DFT results

1. nickel molybdenum phosphide (NiMoP2) [P63/mmc]: SevenNet-l3i5 (machine-learned potential) unit cell volume 108.7 Å³, number of formula units Z 2, volume per atom 13.59 Å³
2. hafnium chromium nitride (HfCr2N) [P4/nmm]: HSE06 unit cell volume 93.71 Å³, number of atoms in the cell 8
3. Sr4In5Sn6 [Cmc21]: r2SCAN unit cell volume 1891 Å³, number of atoms in the cell 60
4. ordered Hf0.5Zr0.5MoGe [I4mm]: r2SCAN unit cell volume (12 atoms) 210.3 Å³
5. intermetallic Ag3In2 [Fddd]: SevenNet-l3i5 (machine-learned potential) cell volume V 831.7 Å³, number of atoms in the cell 40
6. copper zinc vanadium oxide (Cu2ZnV3O8) [C2/m]: PBE+U unit-cell volume 307.7 Å³, number of formula units Z 2
7. Na2O [Fm-3m]: r2SCAN volume of the conventional unit cell (12 atoms) 166.2 Å³, volume per atom 13.85 Å³
8. PbS [Pm-3m]: LDA volume of the conventional unit cell (2 atoms) 44.51 Å³
9. platinum zinc indium silicide (Pt2Zn4InSi) [P-6m2]: PET-OMAD-S (machine-learned potential) unit cell volume (8 atoms) 129.1 Å³, volume per atom 16.14 Å³
10. ordered In0.5Ga0.5Se [R3m]: PBE+D3(BJ) unit-cell volume (hexagonal axes, 12 atoms) 319.6 Å³
11. Fe3Pt2Co3 [P-4m2]: SevenNet-l3i5 (machine-learned potential) volume of the unit cell (8 atoms) 99.36 Å³, volume per atom 12.42 Å³
12. BaCaPtAs2 [Pnma]: r2SCAN unit-cell volume 509.4 Å³, number of atoms in the cell 20
13. K2CoSi4O10 [P-1]: r2SCAN+U unit cell volume (34 atoms) 485.9 Å³
14. cobalt hafnium fluoride (CoHfF6) [Fm-3m]: PET-OMat-S (machine-learned potential) cell volume V (32 atoms) 531.7 Å³
15. TiNbN [P4/nmm]: r2SCAN unit cell volume (Z = 2) 76.60 Å³
16. hafnium titanium niobium nitride (HfTi4NbN6) [P4/mmm]: PET-OMAD-S (machine-learned potential) unit-cell volume 119.1 Å³, number of atoms in the cell 12
17. Nb2PdNiZn2In2 [P-4m2]: PBEsol unit cell volume (8 atoms) 127.6 Å³
18. Ag4Sn2Se3STe2 [P1]: MACE-MPA-0+D3(BJ) (machine-learned potential) conventional cell volume 340.2 Å³, number of atoms in the cell 12, volume per atom 28.35 Å³
19. Na2BaSnO4 [I-42m]: PBEsol conventional cell volume (Z = 2) 253.4 Å³
20. Al2PAs [P3m1]: LDA conventional cell volume 84.78 Å³, number of atoms in the cell 4, volume per atom 21.19 Å³
21. Cd2Pb2AsP2Sb [C2]: PET-MAD-S 1.6 (machine-learned potential) unit cell volume 477.1 Å³, number of atoms in the cell 16
22. barium silver gold fluoride (BaAgAuF12) [Pmm2]: vdW-DF-cx unit cell volume (15 atoms) 239.7 Å³
23. intermetallic FeCuGa2 [P4/mmm]: BEEF-vdW volume of the unit cell 53.17 Å³, number of formula units Z 1
24. CsLuO2 [I-42d]: r2SCAN+rVV10 volume of the conventional unit cell 353.3 Å³, number of atoms in the cell 16, volume per atom 22.08 Å³
25. intermetallic Nb6Mo5Fe [Immm]: r2SCAN volume of the unit cell (Z = 2) 393.4 Å³
26. pyrite-type PtP2 [Pa-3]: PBEsol unit-cell volume 184.7 Å³, number of atoms in the cell 12, volume per atom 15.39 Å³
27. silver gold strontium oxide (AgAuSrO2) [C2/c]: PBEsol volume of the unit cell (20 atoms) 346.7 Å³, volume per atom 17.34 Å³
28. InTaO4 [I41md]: PET-OMAD-S (machine-learned potential) cell volume 295.4 Å³, number of atoms in the cell 24, volume per atom 12.31 Å³
29. lithium molybdenum oxide (Li3MoO4) [Pmmn]: r2SCAN unit cell volume 162.9 Å³, number of formula units Z 2
30. Ni5Cu3In4 [P3m1]: r2SCAN-L unit cell volume (Z = 1) 170.1 Å³
31. NbWRuC3 [Amm2]: PET-MAD-S 1.6 (machine-learned potential) cell volume V (12 atoms) 126.7 Å³
32. wurtzite BN: LDA conventional cell volume (Z = 2) 23.10 Å³